Computed values

crystal	symmetry	theory	remark	energy of formation [eV per atom]
VPd₃	Pm3̄m, cubic	SevenNet-l3i5 (machine-learned potential)	-	-0.23
Rb₂LaNb₂O₇	Cmcm, orthorhombic	DFT (r2SCAN)	-	-2.92
NbPd₁₄Au	P4/mmm, tetragonal	DFT (r2SCAN)	-	-0.16
Hf₃Cr₃As₂P	P6̄, hexagonal	MACE-MPA-0 (machine-learned potential)	doubtful: it relaxed to a cell whose proportions differ from the given one's by over 8%	-0.66